Simulation summary

With the study of adsorption in HSE06 (starting from r2SCAN's structures), we obtain for Pr₃P₂Se(101̄2) (P3̄m1) an adsorption energy of H by HSE06 of 0.53 eV.